Simulation summary

We ran r²SCAN+U on Co2P3O10 (P-1) and found that its second-order elastic constant C$_{45}$ is 1.0 GPa, its second-order elastic constant C$_{46}$ is 10.7 GPa and its second-order elastic constant C$_{56}$ is -3.2 GPa.

We ran r2SCAN on LuPt$_{2}$Si$_{2}$ (P4/nmm, tetragonal) (remark: elastically unstable) and found that its second-order elastic constant C$_{11}$ is 221 GPa, its second-order elastic constant C$_{12}$ is 113 GPa, its second-order elastic constant C$_{13}$ is 167 GPa, its second-order elastic constant C$_{33}$ is 231 GPa, its second-order elastic constant C$_{44}$ is 58.8 GPa and its second-order elastic constant C$_{66}$ is -7.7 GPa.

We ran r²SCAN+rVV10 on C$_{6}$H$_{13}$NO$_{4}$ (P2/c, monoclinic) and found that its second-order elastic constant C$_{11}$ is 14.2 GPa, its second-order elastic constant C$_{12}$ is 1.2 GPa, its second-order elastic constant C$_{13}$ is 8.5 GPa, its second-order elastic constant C$_{22}$ is 87.0 GPa, its second-order elastic constant C$_{23}$ is 13.5 GPa and its second-order elastic constant C$_{33}$ is 21.8 GPa.

We ran r²SCAN+rVV10 on Bi$_{3}$ScSe$_{6}$ (P2$_{1}$/m, monoclinic) and found that its second-order elastic constant C$_{44}$ is 6.8 GPa, its second-order elastic constant C$_{55}$ is 10.8 GPa, its second-order elastic constant C$_{66}$ is 10.2 GPa, its second-order elastic constant C$_{15}$ is 2.0 GPa, its second-order elastic constant C$_{25}$ is 3.8 GPa and its second-order elastic constant C$_{35}$ is -0.2 GPa.

We ran r2SCAN on chalcopyrite CuAlS2 (I-42d) and found that its second-order elastic constant C$_{11}$ is 118 GPa, its second-order elastic constant C$_{12}$ is 69.9 GPa, its second-order elastic constant C$_{13}$ is 73.7 GPa, its second-order elastic constant C$_{33}$ is 124 GPa, its second-order elastic constant C$_{44}$ is 52.9 GPa and its second-order elastic constant C$_{66}$ is 52.1 GPa.

We ran r2SCAN on GdLuS$_{3}$ (Cmcm, orthorhombic) and found that its second-order elastic constant C$_{44}$ is 7.8 GPa, its second-order elastic constant C$_{55}$ is 34.0 GPa and its second-order elastic constant C$_{66}$ is 57.4 GPa.

We ran r²SCAN+rVV10 on K$_{2}$CuVS$_{4}$ (Fddd, orthorhombic) and found that its second-order elastic constant C$_{11}$ is 95.4 GPa, its second-order elastic constant C$_{12}$ is 17.8 GPa, its second-order elastic constant C$_{13}$ is 13.6 GPa, its second-order elastic constant C$_{22}$ is 37.1 GPa, its second-order elastic constant C$_{23}$ is 12.5 GPa and its second-order elastic constant C$_{33}$ is 39.8 GPa.

When BaRhO3 (P63/mmc) is calculated with r2SCAN (remark: elastically unstable), the second-order elastic constant C$_{11}$ is 142 GPa, the second-order elastic constant C$_{12}$ is 69.8 GPa, the second-order elastic constant C$_{13}$ is 42.8 GPa, the second-order elastic constant C$_{33}$ is 232 GPa and the second-order elastic constant C$_{44}$ is -2.3 GPa.